DFT results

formula & symmetry & method & remark & result \\
\hline
Ga1 O4 Sb1 & P21/c, no. 14 & r2SCAN & - & unit cell volume 129.8 Å³; number of atoms in the cell 12 \\
delta′-LiAl3 & Pm-3m, no. 221 & PBEsol & - & unit cell volume 64.07 Å³; number of atoms in the cell 4 \\
Cu2 Ga1 Mg3 Y3 & P-62m, no. 189 & PBEsol & - & cell volume (Z = 1) 191.1 Å³ \\
alpha-CsPbBr3 & - & PBE & - & unit cell volume (5 atoms) 216.6 Å³; volume per atom 43.32 Å³ \\
CdSbAsO5 & P-1 & MACE-MPA-0 (machine-learned potential) & - & unit cell volume (16 atoms) 245.2 Å³ \\
Pd1 Pt1 Si1 & P-62m, no. 189 & PBE & - & unit cell volume 132.8 Å³; number of formula units Z 3 \\
Fe1 Hf1 Sc2 & P4/mmm, no. 123 & PET-OMat-S (machine-learned potential) & - & cell volume (Z = 1) 76.71 Å³ \\
Cl1 In1 S3 Zr1 & P21/m, no. 11 & r2SCAN & - & volume of the conventional unit cell 300.6 Å³; number of formula units Z 2; volume per atom 25.05 Å³ \\
Br1 Ce1 I3 & Cmcm, no. 63 & r²SCAN+rVV10 & - & conventional cell volume 865.4 Å³; number of formula units Z 4 \\
BaCd2O3 & Immm & PBEsol & - & unit cell volume (Z = 2) 184.3 Å³ \\
InGaNSb & Pmm2 & MACE-MPA-0 (machine-learned potential) & doubtful: it relaxed to a cell whose proportions differ from the given one's by over 8% & unit-cell volume (Z = 1) 86.01 Å³; volume per atom 21.50 Å³ \\
K2 Te4 Zn3 & P42/nnm, no. 134 & r²SCAN+rVV10 & - & unit-cell volume (Z = 2) 546.3 Å³ \\
Al1 Cd4 In1 Si2 Sr2 & C2, no. 5 & PET-MAD-S 1.6 (machine-learned potential) & - & unit cell volume (20 atoms) 477.1 Å³ \\
Ge1 N1 Ti3 & Cmcm, no. 63 & r2SCAN & - & conventional cell volume 267.4 Å³; number of formula units Z 4; volume per atom 13.37 Å³ \\
I1 Sc1 Si1 & P-3m1, no. 164 & r²SCAN+rVV10 & - & volume of the conventional unit cell (6 atoms) 148.0 Å³ \\
NiAs-type TiSe & P63/mmc & r²SCAN+rVV10 & - & conventional cell volume 68.08 Å³; number of formula units Z 2 \\
Ca3 Ge3 Zn1 & C2/m, no. 12 & r2SCAN & - & unit-cell volume (28 atoms) 639.5 Å³ \\
Au1 Na2 Sb1 & Cmcm, no. 63 & PET-OMat-S (machine-learned potential) & - & volume of the conventional unit cell 423.1 Å³; number of atoms in the cell 16 \\
As1 Cu1 Se1 Si1 & R3m, no. 160 & r2SCAN & - & cell volume V (hexagonal axes) 247.9 Å³; number of formula units Z 3 \\
O5 Pr2 S2 Ti2 & I4/mmm, no. 139 & PBEsol & - & volume of the unit cell 333.6 Å³; number of atoms in the cell 22; volume per atom 15.16 Å³ \\
Ba1 Pd1 Y3 & Pm-3m, no. 221 & r2SCAN & - & unit cell volume 177.1 Å³; number of atoms in the cell 5 \\
Hf1 Nb1 Sn1 Ti1 & P4mm, no. 99 & PET-OMat-S (machine-learned potential) & - & unit cell volume 78.96 Å³; number of formula units Z 1 \\
α-Sr2CrO4 & I4/mmm, no. 139 & r²SCAN+U & - & unit cell volume (Z = 2) 182.7 Å³ \\
B2 La1 N1 Rh2 & I4/mmm, no. 139 & PBEsol & - & volume of the conventional unit cell 148.0 Å³; number of formula units Z 2; volume per atom 12.33 Å³ \\
Li1 O2 Sc1 & P-6m2, no. 187 & LDA & - & conventional cell volume (4 atoms) 43.34 Å³; volume per atom 10.84 Å³ \\
O3-NaTiO2 & - & PBE & - & cell volume V (hexagonal axes, 12 atoms) 128.7 Å³ \\
Ti2CN & C2/m & r2SCAN & - & cell volume V 236.0 Å³; number of atoms in the cell 24; volume per atom 9.832 Å³ \\
Rh6 Si1 V5 & Immm, no. 71 & r2SCAN & - & volume of the unit cell (24 atoms) 321.4 Å³ \\
Ni1 O12 P4 Zn1 & C2/c, no. 15 & r²SCAN+U & - & unit cell volume (Z = 4) 840.2 Å³ \\
Ag1 Cu2 Pb1 & F-43m, no. 216 & PET-MAD-S 1.6 (machine-learned potential) & - & volume of the conventional unit cell (Z = 4) 270.8 Å³; volume per atom 16.93 Å³ \\
cementite-type Pd3P & - & r2SCAN & - & conventional cell volume 234.4 Å³; number of formula units Z 4 \\
Al4 Ta1 Ti3 & I4/mmm, no. 139 & PBE & - & conventional cell volume (Z = 2) 261.3 Å³ \\